First-principles data

r2SCAN meta-GGA predicts that Ga₂RuY in P2₁/m has a states at the Fermi level per eV per atom of its element (Y 4d) of 0.42, a states at the Fermi level per eV per atom of its element (Ru 4d) of 0.72, a states at the Fermi level per eV per atom of its element (Ga 4s) of 0.036 and a states at the Fermi level per eV per atom of its element (Ga 4p) of 0.30.
r2SCAN meta-GGA gives CrHf₂Pd₉ in P4/mmm a states at the Fermi level per eV per atom of its element (Hf 5d) of 0.29, a states at the Fermi level per eV per atom of its element (Cr 3d) of 1.52 and a states at the Fermi level per eV per atom of its element (Pd 4d) of 0.18.
r2SCAN meta-GGA predicts that CaAu2Zn3 in C2/m has a states at the Fermi level per eV per atom of its element (Ca 3d) of 0.35, a states at the Fermi level per eV per atom of its element (Au 5d) of 0.047 and a states at the Fermi level per eV per atom of its element (Zn 3d) of 0.005.
r2SCAN meta-GGA gives Ca₂MgSn₉ in P4/mmm a states at the Fermi level per eV per atom of its element (Ca 3d) of 0.24, a states at the Fermi level per eV per atom of its element (Sn 5s) of 0.045 and a states at the Fermi level per eV per atom of its element (Sn 5p) of 0.30.
r2SCAN meta-GGA gives SrPtZn2Sn in Imm2 a states at the Fermi level per eV per atom of its element (Sr 4d) of 0.70, a states at the Fermi level per eV per atom of its element (Pt 5d) of 0.27, a states at the Fermi level per eV per atom of its element (Zn 3d) of 0.011, a states at the Fermi level per eV per atom of its element (Sn 5s) of 0.040 and a states at the Fermi level per eV per atom of its element (Sn 5p) of 0.58.
r2SCAN meta-GGA gives La3NiPt2 in Pnma a states at the Fermi level per eV per atom of its element (La 5d) of 0.85, a states at the Fermi level per eV per atom of its element (La 4f) of 0.083, a states at the Fermi level per eV per atom of its element (Ni 3d) of 0.33 and a states at the Fermi level per eV per atom of its element (Pt 5d) of 0.13.
r2SCAN meta-GGA gives Ga₃La₂Rh in Fmmm a states at the Fermi level per eV per atom of its element (La 5d) of 0.66, a states at the Fermi level per eV per atom of its element (La 4f) of 0.099, a states at the Fermi level per eV per atom of its element (Rh 4d) of 0.59, a states at the Fermi level per eV per atom of its element (Ga 4s) of 0.029 and a states at the Fermi level per eV per atom of its element (Ga 4p) of 0.54.
r2SCAN meta-GGA predicts that FeRuPt14 in Amm2 has a states at the Fermi level per eV per atom of its element (Fe 3d) of 0.40, a states at the Fermi level per eV per atom of its element (Ru 4d) of 1.39 and a states at the Fermi level per eV per atom of its element (Pt 5d) of 1.29.
r2SCAN meta-GGA gives Pt2GaSi2 in P63/mmc a states at the Fermi level per eV per atom of its element (Pt 5d) of 0.19, a states at the Fermi level per eV per atom of its element (Ga 4s) of 0.033, a states at the Fermi level per eV per atom of its element (Ga 4p) of 0.22 and a states at the Fermi level per eV per atom of its element (Si 3p) of 0.24.
r2SCAN meta-GGA predicts that GaPSc₂ in Cmcm has a states at the Fermi level per eV per atom of its element (Sc 3d) of 0.71, a states at the Fermi level per eV per atom of its element (Ga 4s) of 0.016, a states at the Fermi level per eV per atom of its element (Ga 4p) of 0.30 and a states at the Fermi level per eV per atom of its element (P 3p) of 0.050.
r2SCAN meta-GGA gives MnRh₂Ti in P4/mmm a states at the Fermi level per eV per atom of its element (Ti 3d) of 0.22, a states at the Fermi level per eV per atom of its element (Mn 3d) of 0.038 and a states at the Fermi level per eV per atom of its element (Rh 4d) of 0.16.
r2SCAN meta-GGA gives AlHf₄N₂S in P6̄m2 a states at the Fermi level per eV per atom of its element (Al 3p) of 0.15, a states at the Fermi level per eV per atom of its element (Hf 5d) of 0.48, a states at the Fermi level per eV per atom of its element (N 2p) of 0.080 and a states at the Fermi level per eV per atom of its element (S 3p) of 0.042.
r2SCAN meta-GGA gives Ba₂Ga₃Ge in Fmmm a states at the Fermi level per eV per atom of its element (Ba 5d) of 0.45, a states at the Fermi level per eV per atom of its element (Ga 4s) of 0.003, a states at the Fermi level per eV per atom of its element (Ga 4p) of 0.26, a states at the Fermi level per eV per atom of its element (Ge 4s) of 0.003 and a states at the Fermi level per eV per atom of its element (Ge 4p) of 0.22.
r²SCAN+rVV10 gives Ba6Sb2I3Br in C2/m a states at the Fermi level per eV per atom of its element (Ba 5d) of 0.70, a states at the Fermi level per eV per atom of its element (Sb 5s) of 0.001, a states at the Fermi level per eV per atom of its element (Sb 5p) of 0.067, a states at the Fermi level per eV per atom of its element (I 5p) of 0.032 and a states at the Fermi level per eV per atom of its element (Br 4p) of 0.026.
r2SCAN meta-GGA gives AlMg₃Sc₄ in R3̄m a states at the Fermi level per eV per atom of its element (Sc 3d) of 1.44 and a states at the Fermi level per eV per atom of its element (Al 3p) of 0.22.
r²SCAN+U predicts that Co₄MgO₃₆P₁₂ in P1 has a states at the Fermi level per eV per atom of its element (Co 3d) of 2.70, a states at the Fermi level per eV per atom of its element (P 3p) of 0.013 and a states at the Fermi level per eV per atom of its element (O 2p) of 0.085.
r2SCAN meta-GGA predicts that Hf₂PtRh in Pmc2₁ has a states at the Fermi level per eV per atom of its element (Hf 5d) of 0.98, a states at the Fermi level per eV per atom of its element (Rh 4d) of 0.26 and a states at the Fermi level per eV per atom of its element (Pt 5d) of 0.15.
r2SCAN meta-GGA gives ScMg5 in Cmmm a states at the Fermi level per eV per atom of its element (Sc 3d) of 1.65.
r2SCAN meta-GGA gives Ge₂Pt₄Sr in P4₂/mnm a states at the Fermi level per eV per atom of its element (Sr 4d) of 0.29, a states at the Fermi level per eV per atom of its element (Pt 5d) of 0.34, a states at the Fermi level per eV per atom of its element (Ge 4s) of 0.053 and a states at the Fermi level per eV per atom of its element (Ge 4p) of 0.40.
r2SCAN meta-GGA gives GeNi₂Zr in Cmcm a states at the Fermi level per eV per atom of its element (Ni 3d) of 0.59, a states at the Fermi level per eV per atom of its element (Zr 4d) of 0.66, a states at the Fermi level per eV per atom of its element (Ge 4s) of 0.015 and a states at the Fermi level per eV per atom of its element (Ge 4p) of 0.41.
r2SCAN meta-GGA gives Bi₂GaPd₃ in Cmc2₁ a states at the Fermi level per eV per atom of its element (Pd 4d) of 0.15, a states at the Fermi level per eV per atom of its element (Ga 4s) of 0.041, a states at the Fermi level per eV per atom of its element (Ga 4p) of 0.20, a states at the Fermi level per eV per atom of its element (Bi 6s) of 0.036 and a states at the Fermi level per eV per atom of its element (Bi 6p) of 0.35.
r2SCAN meta-GGA predicts that Ba₄SbSn in I4₁/amd has a states at the Fermi level per eV per atom of its element (Ba 5d) of 0.40, a states at the Fermi level per eV per atom of its element (Sn 5s) of 0.031, a states at the Fermi level per eV per atom of its element (Sn 5p) of 0.083, a states at the Fermi level per eV per atom of its element (Sb 5s) of 0.025 and a states at the Fermi level per eV per atom of its element (Sb 5p) of 0.034.
r2SCAN meta-GGA predicts that AgGaMgY in F4̄3m has a states at the Fermi level per eV per atom of its element (Y 4d) of 0.58, a states at the Fermi level per eV per atom of its element (Ag 4d) of 0.037, a states at the Fermi level per eV per atom of its element (Ga 4s) of 0.014 and a states at the Fermi level per eV per atom of its element (Ga 4p) of 0.34.
r2SCAN meta-GGA predicts that NiSi₂Sr₂ in C2/m has a states at the Fermi level per eV per atom of its element (Sr 4d) of 0.48, a states at the Fermi level per eV per atom of its element (Ni 3d) of 0.52 and a states at the Fermi level per eV per atom of its element (Si 3p) of 0.50.
r2SCAN meta-GGA predicts that Ti6RuBi2 in P-62m has a states at the Fermi level per eV per atom of its element (Ti 3d) of 0.88, a states at the Fermi level per eV per atom of its element (Ru 4d) of 0.50, a states at the Fermi level per eV per atom of its element (Bi 6s) of 0.004 and a states at the Fermi level per eV per atom of its element (Bi 6p) of 0.059.
r2SCAN meta-GGA predicts that BCLa in P2₁2₁2₁ has a states at the Fermi level per eV per atom of its element (La 5d) of 0.53, a states at the Fermi level per eV per atom of its element (La 4f) of 0.090, a states at the Fermi level per eV per atom of its element (B 2p) of 0.14 and a states at the Fermi level per eV per atom of its element (C 2p) of 0.11.
r2SCAN meta-GGA gives Co₄Ir₃ in Immm a states at the Fermi level per eV per atom of its element (Co 3d) of 1.20 and a states at the Fermi level per eV per atom of its element (Ir 5d) of 0.83.
r2SCAN meta-GGA predicts that YZr in Pmmn has a states at the Fermi level per eV per atom of its element (Y 4d) of 1.15 and a states at the Fermi level per eV per atom of its element (Zr 4d) of 0.78.
r2SCAN meta-GGA predicts that Al₆GaZn₈ in P3̄ has a states at the Fermi level per eV per atom of its element (Zn 3d) of 0.013, a states at the Fermi level per eV per atom of its element (Ga 4s) of 0.11, a states at the Fermi level per eV per atom of its element (Ga 4p) of 0.31 and a states at the Fermi level per eV per atom of its element (Al 3p) of 0.28.
r2SCAN meta-GGA predicts that Fe₄MoSc in F4̄3m has a states at the Fermi level per eV per atom of its element (Sc 3d) of 0.73, a states at the Fermi level per eV per atom of its element (Mo 4d) of 2.65 and a states at the Fermi level per eV per atom of its element (Fe 3d) of 0.65.
r2SCAN meta-GGA predicts that AgLa₃Y₄ in P4/mmm has a states at the Fermi level per eV per atom of its element (La 5d) of 0.71, a states at the Fermi level per eV per atom of its element (La 4f) of 0.081, a states at the Fermi level per eV per atom of its element (Y 4d) of 0.71 and a states at the Fermi level per eV per atom of its element (Ag 4d) of 0.044.
r2SCAN meta-GGA gives Co₃Cu₂Ho in P6/mmm a states at the Fermi level per eV per atom of its element (Ho 5d) of 0.35, a states at the Fermi level per eV per atom of its element (Co 3d) of 0.46 and a states at the Fermi level per eV per atom of its element (Cu 3d) of 0.071.